{"formula": "rutile HfO₂", "case": "point defect Va_{O}", "xc": "r2SCAN with HSE06 band edges", "remark": "further charges may be stable", "zero-phonon line for hole capture in charge state +1 [eV]": 3.21, "lattice relaxation energy for hole capture by the +1 charge state [eV]": 1.08, "average phonon energy for hole capture in charge state +1 [meV]": 51, "S (Huang–Rhys, lower bound) for h⁺ capture at q = +1": 21.2, "classical barrier for nonradiative hole capture in charge state +1 [eV]": 1.05, "PL peak position for radiative hole capture by the +1 charge state [eV]": 2.13}
{"formula": "K₂PtC₆N₆", "sg": "P-31m", "xc": "HSE06", "high-frequency dielectric constant": 2.17, "n": 1.47, "optical anisotropy Δn": 0.015, "reflectivity below the band gap": 0.037, "electronic contribution to the polarizability [Å³ per formula unit]": 21.5, "experiment": "K2PtC6N6 (phase not stated): refractive index 1.491 (single crystal, least principal value)"}
{"formula": "CH₂ClI", "sg": "Pna2₁", "xc": "DD-RSH-CAM", "theoretical E_g (direct) [eV]": 6.420}
{"formula": "SnInPd₄Sc₂", "sg": "R-3m", "xc": "r2SCAN", "Sn-site field-gradient asymmetry parameter": 0.00}
{"formula": "PbTl₄I₆", "sg": "Pbam", "xc": "r2SCAN and r2SCAN+rVV10", "static dielectric constant κ": 20.2}
{"formula": "PtZrCa", "sg": "P4/nmm", "xc": "r2SCAN", "K_0 [GPa]": 72}
{"formula": "C28H24N6NiO4S4", "sg": "P-1", "xc": "r2SCAN with spin–orbit coupling", "magnitude of the valence-band spin splitting [meV]": 0.00, "spin-splitting coefficient α_VB [eV Å]": 0.00, "spin-orbit-induced spin splitting in the conduction band [meV]": 0.00, "linear spin-splitting coefficient of the conduction band [eV Å]": 0.00}
{"formula": "Rh₅NiTi₂", "sg": "Pbam", "xc": "r2SCAN", "plasma frequency ω_p [eV]": 4.58, "root-mean-square Fermi velocity [×10⁵ m/s]": 4.00, "resistivity–mean free path product (ρλ) [×10⁻¹⁶ Ω m²]": 10.1, "smallest intraband plasma frequency [eV]": 4.21, "plasma frequency along the direction where it is highest [eV]": 4.87, "resistivity–mean free path product along the best axis [×10⁻¹⁶ Ω m²]": 9.25}
{"formula": "Zn₅Rh₆Ti", "sg": "Cmmm", "xc": "r2SCAN", "intensity reflection coefficient at 450 nm [%]": 56, "intensity reflection coefficient at 550 nm [%]": 51, "intensity reflection coefficient at 633 nm [%]": 51, "intensity reflection coefficient at 650 nm [%]": 51}
{"formula": "karrooite (MgTi2O5)", "sg": "Cmcm", "xc": "SCAN", "theoretical minimum direct band gap [eV]": 3.33, "experiment": "band gap 3.4 eV (pseudobrookite)"}
{"formula": "Ir₆Ba₇O₁₉", "sg": "C2/m", "xc": "r2SCAN", "remark": "In frozen waves, with the same functional and other k-points, the mode nearest to the one at 101i cm⁻¹ lies at 73i, so that frequency is doubtful", "percentage change in lattice constant a for a volume change of 1%": 0.26, "relative change in lattice constant b (%) for a volume expansion of 1%": 0.35, "percentage change in lattice constant c for a volume change of 1%": 0.35}
{"formula": "AuPtYCa", "sg": "Amm2", "xc": "r2SCAN", "imaginary part of the interband dielectric function at 0.5 eV": 42, "imaginary part of the interband dielectric function at 0.75 eV": 44, "imaginary part of the interband dielectric function at 1 eV": 32, "imaginary part of the interband dielectric function at 1.25 eV": 27, "imaginary part of the interband dielectric function at 1.5 eV": 16, "imaginary part of the interband dielectric function at 2 eV": 8.8}
{"formula": "ScNi5B2", "sg": "Immm", "xc": "r2SCAN", "imaginary part of the interband dielectric function at 0.5 eV": 49, "imaginary part of the interband dielectric function at 0.75 eV": 50, "imaginary part of the interband dielectric function at 1 eV": 56, "imaginary part of the interband dielectric function at 1.25 eV": 43, "imaginary part of the interband dielectric function at 1.5 eV": 34, "imaginary part of the interband dielectric function at 2 eV": 22}
{"formula": "W₂TiCoS₆", "sg": "P6₃/mcm", "xc": "r2SCAN+rVV10", "density ρ [g/cc]": 6.80, "decomposition energy (negative if stable) [meV/atom]": 54, "crystal binding energy relative to isolated atoms [eV atom⁻¹]": 5.49, "N(E_F) [per eV per atom]": 0.17}
{"formula": "AlZn₂CuS₄", "sg": "I-42m", "case": "point defect Pb_{Al}, site fraction 1/5", "xc": "PBE0-1/3", "theoretical energy separation between the highest filled and lowest empty states [eV]": 1.777, "total spin moment per cell [μ_B]": 1, "maximum local spin moment [μ_B]": 0.140}
{"formula": "Cd₂SeO₆H₂", "sg": "C2/c", "xc": "r2SCAN with spin–orbit coupling", "r2SCAN band gap with spin-orbit coupling [eV]": 2.67}
{"formula": "SnRuSc", "sg": "Cmcm", "xc": "r2SCAN", "D(E_F) with spin-orbit interaction [per eV per atom]": 0.52}
{"formula": "tetragonal Mo₅Si₃", "xc": "r2SCAN", "theoretical E_g [eV]": 0.00, "experiment": "band gap 0 eV (metallic, no gap)"}
{"formula": "Au₂SnH₈", "sg": "P-1", "case": "uniaxial strain ∥ [100]: +1.6%, transverse dimensions constant", "xc": "rev-vdW-DF2", "strain energy per atom [meV/atom]": 0.172, "σ_uniaxial (tensile > 0) [GPa]": 0.655}
{"formula": "U₃PaCs₄S₁₂", "sg": "Im-3m", "xc": "r2SCAN+rVV10 shifted to the HSE06 gap", "α_dir(589 nm) [per μm]": 26, "ideal solar cell efficiency for a 0.5 μm thick absorber with direct absorption only [%]": 30.4}
{"formula": "Te₂Se", "case": "2D sheet, 180°-twisted bilayer, Te-on-Te stacking", "xc": "HSE12s", "theoretical E_g (direct) [eV]": 0.945}
{"formula": "InCuZr", "sg": "P6₃mc", "xc": "r2SCAN", "ε_1 at 633 nm": 5.2, "ε″(633 nm)": 18}
{"formula": "Cs2SrHgF6", "sg": "Fm-3m", "xc": "HSE06", "theoretical minimum direct band gap [eV]": 5.76, "theoretical fundamental gap including spin–orbit effects [eV]": 5.19, "theoretical lowest direct bandgap including spin-orbit interaction [eV]": 5.63}
{"formula": "Ir₂VTi₃O", "sg": "Fd-3m", "case": "(110) slab", "xc": "PBEsol", "surface energy σ [J/m^2]": 2.49}